Simulation summary

r2SCAN predicts that tetragonal CeBiNpN2 (cerium bismuth neptunium nitride) (I4mm) has a mean Bader charge (Ce) of 1.89 e, a mean Bader charge (Bi) of -0.95 e, a mean Bader charge (Np) of 2.02 e and a mean Bader charge (N) of -1.48 e.
r2SCAN gives tetragonal copper iron tin sulfide (I-42m) a hole mass (in the ab plane) of 1.0 m_e.
r2SCAN gives tetragonal intermetallic ScFe4Ga8 (I4/mmm) a mean Bader basin volume (Sc) of 11.8 Å³, a mean Bader basin volume (Fe) of 12.8 Å³ and a mean Bader basin volume (Ga) of 15.5 Å³.
r2SCAN+rVV10 shifted to the HSE06 gap predicts that monoclinic C9H8N2O2S (P21) has an onset of direct absorption at 1 per μm of 4.59 eV, a calculated onset above band gap of 0.06 eV, an onset of direct absorption at 10 per μm of 4.67 eV, a direct absorption at 589 nm of 0.00 per μm and an efficiency of an ideal solar cell 0.5 μm thick by direct absorption of 0.0 %.
r2SCAN predicts that Ti4V8C7 (R3m) (no spin) has a calculated band gap of 0.0 eV.
r2SCAN predicts that SrC2-II (C2/c) has a bulk over shear modulus of 3.04, a longitudinal sound speed of 4.65 km/s, a transverse sound speed of 2.22 km/s, a mean sound speed of 2.50 km/s, a Debye temperature of 278 K and a minimum lattice thermal conductivity of 0.70 W/(m K).
r2SCAN gives Na3BiCd2O6 (C2/m) an electrons per atom (filled shells, Bi 6s) of 1.0, a band centre from the valence band top (filled shells, Bi 6s) of -8.56 eV, an electrons per atom (filled shells, Bi 6p) of 1.2, a band centre from the valence band top (filled shells, Bi 6p) of -3.48 eV, an electrons per atom (filled shells, Cd 4d) of 10 and a band centre from the valence band top (filled shells, Cd 4d) of -6.27 eV.
G0W0@r2SCAN gives monoclinic SrSn3S4 (strontium tin sulfide) (Pm) an electrons' onset of fast impact ionisation by G0W0 of 5.01 eV, a calculated band gap by G0W0, as the ionisation rates use it of 1.29 eV, a holes' onset of fast impact ionisation by G0W0 of 4.6 eV and a lifetime of electrons 15 eV above the conduction bottom by G0W0 of 0.45 fs.